Calculated properties

formula  space group  method  result
ScCoBi  F-43m  r²SCAN  unit cell volume 244.1 Å³; number of formula units Z 4
Nb2W5C4O2N2  P63/mmc  r²SCAN  unit cell volume 325.2 Å³; number of atoms in the cell 30
CaEr6Ir2Po2  Imm2, #44  r²SCAN  unit cell volume (22 atoms) 601.9 Å³
cubic cobalt diselenide  Pa-3, #205  GGA-PBE  unit cell volume 198.4 Å³; number of atoms in the cell 12
BaPdPt2In4  R-3m, #166  r²SCAN  unit cell volume (hexagonal axes) 561.4 Å³; number of formula units Z 3
MgScGaSnN4  Pm, #6  LDA  unit cell volume (8 atoms) 104.3 Å³
YOsGe3  I4mm, #107  rev-vdW-DF2  unit cell volume (Z = 2) 197.9 Å³
Y2PdSn  P21/m  r2SCAN+rVV10  unit cell volume (Z = 2) 199.7 Å³